Calculated properties

At the r2SCAN level, the Fe-Rh-Cu-Al compound FeRh$_4$CuAl$_2$ in P4/mmm shows an E$_{hull}$ of 8 meV atom⁻¹, a cohesive energy per atom of 5.36 eV atom⁻¹, a density of states at the Fermi energy of 0.39 per eV per atom, a Sommerfeld parameter γ from the bare DOS at E$_F$ of 7.28 mJ/(mol K²) and a mass per unit volume of 9.26 g/cm^3.

According to r²SCAN+rVV10, La2AgGaSe5 in Cmc21 has a heat capacity at 50 K and constant volume of 99.0 J/(mol K), a heat capacity at 100 K and constant volume of 170.1 J/(mol K), a heat capacity at 200 K and constant volume of 207.9 J/(mol K), a heat capacity at 298 K and constant volume of 216.9 J/(mol K), a heat capacity at 600 K and constant volume of 222.3 J/(mol K) and a heat capacity at 1000 K and constant volume of 224.1 J/(mol K).

According to r2SCAN, Sr2LaNbN4 in Pmn21 has a heat capacity at 50 K and constant volume of 38.4 J/(mol K), a heat capacity at 100 K and constant volume of 84.0 J/(mol K), a heat capacity at 200 K and constant volume of 136.8 J/(mol K), a heat capacity at 298 K and constant volume of 162.4 J/(mol K), a heat capacity at 600 K and constant volume of 188.0 J/(mol K) and a heat capacity at 1000 K and constant volume of 195.2 J/(mol K).

At the PBEsol level, K$_4$Li$_4$Se$_3$S in I4mm shows an ε$_∞$ (isotropic average) of 4.030, a direction-averaged CLTE at 300 K of 27.82 ppm/°C, a heat-capacity-weighted average of the mode Grüneisen parameters at 300 K of 1.359, a C$_p$ at 300 K of 285.2 J/(mol K), an entropy at 298.15 K of 393.6 J/(mol K) and a n$_∞$ (orientational average) of 2.007.

According to r2SCAN, the nickel germanide Ni$_7$Ge$_4$ in P$\bar{6}$m2 has an E$_{hull}$ of 46 meV atom⁻¹, a cohesive energy per atom of 4.59 eV atom⁻¹, a density of states at the Fermi energy of 0.63 per eV per atom, a Sommerfeld parameter γ from the bare DOS at E$_F$ of 16.4 mJ/(mol K²) and a mass per unit volume of 8.74 g/cm^3.

At the r2SCAN level, the Sc-Nb-Ni compound ScNbNi$_{14}$ in P4/mmm shows an E$_{hull}$ of 47 meV atom⁻¹, a cohesive energy per atom of 4.85 eV atom⁻¹, a density of states at the Fermi energy of 1.05 per eV per atom, a Sommerfeld parameter γ from the bare DOS at E$_F$ of 39.8 mJ/(mol K²) and a mass per unit volume of 8.75 g/cm^3.

At the PBEsol+DMFT level, TiNbGe in I4/mmm shows a Sommerfeld coefficient γ of 4.647 mJ/(mol K²).

At the r2SCAN level, AgZn2F5 in Cmcm shows a phonon entropy at 50 K of 28.0 J/(mol K), a phonon entropy at 100 K of 77.6 J/(mol K), a phonon entropy at 200 K of 168.0 J/(mol K), a phonon entropy at 298 K of 234.4 J/(mol K), a phonon entropy at 600 K of 364.8 J/(mol K) and a phonon entropy at 1000 K of 464.8 J/(mol K).

At the r²SCAN+U+rVV10 level, the cesium potassium manganese chloride CsK$_2$MnCl$_8$ in P2/m shows an E$_{hull}$ of 57 meV atom⁻¹, a density of states at the Fermi energy of 0.04 per eV per atom, a Sommerfeld parameter γ from the bare DOS at E$_F$ of 1.3 mJ/(mol K²) and a mass per unit volume of 2.85 g/cm^3.

According to r2SCAN, the strontium platinum silicide SrPt$_3$Si in C2/m has an E$_{hull}$ of 77 meV atom⁻¹, a cohesive energy per atom of 5.57 eV atom⁻¹, a density of states at the Fermi energy of 0.38 per eV per atom, a Sommerfeld parameter γ from the bare DOS at E$_F$ of 4.40 mJ/(mol K²), a mass per unit volume of 12.63 g/cm^3 and a formation energy E$_f$ calculated with spin–orbit coupling (SOC) of -0.828 eV atom⁻¹.

At the PBEsol+DMFT level, NbAg5 in P4/mmm (on the lattice of ZrAg5) shows a Sommerfeld coefficient γ of 8.934 mJ/(mol K²).

As measured, Ca3Si2O7 (P21/c) has a heat capacity of 51.066 cal/(mol K) (rankinite, 298 K). According to r2SCAN, Ca3Si2O7 in P21/c has a heat capacity at 50 K and constant volume of 26 J/(mol K), a heat capacity at 100 K and constant volume of 86 J/(mol K), a heat capacity at 200 K and constant volume of 167 J/(mol K), a heat capacity at 298 K and constant volume of 211 J/(mol K), a heat capacity at 600 K and constant volume of 268 J/(mol K) and a heat capacity at 1000 K and constant volume of 287 J/(mol K).

At the r2SCAN level, the calcium platinum silicide CaPtSi in Pnma shows an E$_{hull}$ of 61 meV atom⁻¹, a cohesive energy per atom of 5.15 eV atom⁻¹, a density of states at the Fermi energy of 0.44 per eV per atom, a Sommerfeld parameter γ from the bare DOS at E$_F$ of 3.12 mJ/(mol K²), a mass per unit volume of 7.82 g/cm^3 and a formation energy E$_f$ calculated with spin–orbit coupling (SOC) of -0.998 eV atom⁻¹.

At the PBEsol+DMFT level, Ta4Ti2C3 in P31m shows a Sommerfeld coefficient γ of 18.900 mJ/(mol K²).

At the r2SCAN level, Zr5Ge2Te in I4/mcm shows an E$_{hull}$ of 0.0 meV atom⁻¹, a cohesive energy per atom of 5.68 eV atom⁻¹, a density of states at the Fermi energy of 0.57 per eV per atom, a Sommerfeld parameter γ from the bare DOS at E$_F$ of 10.80 mJ/(mol K²), a mass per unit volume of 7.38 g/cm^3 and a formation energy E$_f$ calculated with spin–orbit coupling (SOC) of -0.871 eV atom⁻¹.

At the r2SCAN level, the lanthanum rhodium antimonide La$_2$Rh$_4$Sb$_3$ in Cmce shows an E$_{hull}$ of 44 meV atom⁻¹, a cohesive energy per atom of 5.01 eV atom⁻¹, a density of states at the Fermi energy of 0.62 per eV per atom, a Sommerfeld parameter γ from the bare DOS at E$_F$ of 13.05 mJ/(mol K²), a mass per unit volume of 9.43 g/cm^3 and a formation energy E$_f$ calculated with spin–orbit coupling (SOC) of -0.865 eV atom⁻¹.

At the r2SCAN level, the Ga-Sn compound GaSn$_3$ in Cmcm shows an E$_{hull}$ of 203 meV atom⁻¹, a cohesive energy per atom of 2.95 eV atom⁻¹, a density of states at the Fermi energy of 0.41 per eV per atom, a Sommerfeld parameter γ from the bare DOS at E$_F$ of 3.88 mJ/(mol K²), a mass per unit volume of 6.67 g/cm^3 and a formation energy E$_f$ calculated with spin–orbit coupling (SOC) of 0.207 eV atom⁻¹.

At the r2SCAN level, Hf$_5$BN$_4$ in I4/m shows an equilibrium volume at 300 K of 12.14 Å³ per atom, a theoretical density at a temperature of 300 K of 13.12 g/cm^3, a static bulk modulus of 254 GPa, a bulk modulus at 0 K of 249 GPa, a bulk modulus at 300 K of 246 GPa and a C$_p$(300 K) of 201 J/(mol K).

At the r²SCAN+U level, CaV(CO3)2 in R-3 shows a phonon entropy at 50 K of 8 J/(mol K), a phonon entropy at 100 K of 37 J/(mol K), a phonon entropy at 200 K of 104 J/(mol K), a phonon entropy at 298 K of 159 J/(mol K), a phonon entropy at 600 K of 286 J/(mol K) and a phonon entropy at 1000 K of 398 J/(mol K).

At the PBEsol+DMFT level, TiIrRhPt in Pmmm (-3% uniaxial strain along [100]) shows a Sommerfeld coefficient γ of 4.504 mJ/(mol K²).

At the r2SCAN level, the sodium zinc oxide Na$_2$ZnO$_2$ in P2$_1$/c shows a heat capacity at 50 K and constant volume of 18.5 J/(mol K), a heat capacity at 100 K and constant volume of 53.5 J/(mol K), a heat capacity at 200 K and constant volume of 92.0 J/(mol K), a heat capacity at 298 K and constant volume of 107.0 J/(mol K), a heat capacity at 600 K and constant volume of 119.5 J/(mol K) and a heat capacity at 1000 K and constant volume of 123.0 J/(mol K).

According to r2SCAN, Ti4Al2ON in P-3m1 has an E$_{hull}$ of 38 meV atom⁻¹, a cohesive energy per atom of 5.63 eV atom⁻¹, a density of states at the Fermi energy of 0.61 per eV per atom, a Sommerfeld parameter γ from the bare DOS at E$_F$ of 11.52 mJ/(mol K²) and a mass per unit volume of 4.41 g/cm^3.

According to r²SCAN+rVV10, the cesium silver niobium sulfide Cs$_2$AgNbS$_4$ in Fddd has a phonon entropy at 50 K of 69.6 J/(mol K), a phonon entropy at 100 K of 146.4 J/(mol K), a phonon entropy at 200 K of 252.0 J/(mol K), a phonon entropy at 298 K of 323.2 J/(mol K), a phonon entropy at 600 K of 456.8 J/(mol K) and a phonon entropy at 1000 K of 557.6 J/(mol K).

At the r²SCAN+rVV10, harmonic level, SrPdPtAs2 in P21/c shows a maximum phonon frequency (dispersion-corrected r2SCAN) of 232 cm-1, a S$_{vib}$(298 K, r2SCAN+vdW) of 202.5 J/(mol K), an ω of the most imaginary phonon mode (vdW-corrected r2SCAN, negative, 0 if absent) of 0 cm-1, an RMS displacement of Pt along one axis at 0 K (r2SCAN+rVV10) of 0.03573 angstrom, a mean force constant of Pt (r2SCAN) of 96 N/m and a square root of the one-axis MSD of platinum atoms at 298 K calculated with the r²SCAN functional of 0.099 angstrom.

According to PBEsol+DMFT, a (001)-oriented slab of Ti-Co compound Ti$_2$Co (approx. thickness: 10 Å, orientation: {100} (parent cubic basis), substitution: V for outermost Ti) has a Sommerfeld coefficient γ of 33.81 mJ/(mol K²).

According to r²SCAN+rVV10, Ca$_2$InSbP in P2$_1$/m has an E$_{hull}$ of 86 meV atom⁻¹, a cohesive energy per atom of 3.62 eV atom⁻¹, a density of states at the Fermi energy of 0.16 per eV per atom, a Sommerfeld parameter γ from the bare DOS at E$_F$ of 1.85 mJ/(mol K²), a mass per unit volume of 4.39 g/cm^3 and a formation energy E$_f$ calculated with spin–orbit coupling (SOC) of -0.940 eV atom⁻¹.

According to PBEsol+DMFT, Co4CuAgAl2 in Cmmm has a Sommerfeld coefficient γ of 98.80 mJ/(mol K²).

At the r²SCAN+U, quasi-harmonic to first order, at constant pressure, with the electrons' part, if any level, MgNiSiO$_4$ in Imma shows an isobaric heat capacity Cp at 300 K from r2SCAN with a Hubbard U correction of 119.0 J/(mol K).

According to r2SCAN, Zr3Au4Ga2 in C2/m has an E$_{hull}$ of 43 meV atom⁻¹, a cohesive energy per atom of 4.67 eV atom⁻¹, a density of states at the Fermi energy of 0.41 per eV per atom, a Sommerfeld parameter γ from the bare DOS at E$_F$ of 8.73 mJ/(mol K²), a mass per unit volume of 12.18 g/cm^3 and a formation energy E$_f$ calculated with spin–orbit coupling (SOC) of -0.656 eV atom⁻¹.

At the PBEsol+DMFT level, CsCl-type RuSi ([111] axis strained uniaxially by -3.6%) shows a Sommerfeld coefficient γ of 0.466 mJ/(mol K²).

According to r²SCAN+rVV10, Bi3In3S8 in R-3m has an E$_{hull}$ of 125 meV atom⁻¹, a cohesive energy per atom of 3.36 eV atom⁻¹, a density of states at the Fermi energy of 0.22 per eV per atom, a Sommerfeld parameter γ from the bare DOS at E$_F$ of 7.1 mJ/(mol K²), a mass per unit volume of 5.50 g/cm^3 and a formation energy E$_f$ calculated with spin–orbit coupling (SOC) of -0.422 eV atom⁻¹.

At the r²SCAN+rVV10 level, La$_6$P$_2$Te$_3$S in C2/m shows an E$_{hull}$ of 1 meV atom⁻¹, a cohesive energy per atom of 5.58 eV atom⁻¹, a density of states at the Fermi energy of 0.41 per eV per atom, a Sommerfeld parameter γ from the bare DOS at E$_F$ of 11.5 mJ/(mol K²), a mass per unit volume of 6.02 g/cm^3 and a formation energy E$_f$ calculated with spin–orbit coupling (SOC) of -1.994 eV atom⁻¹.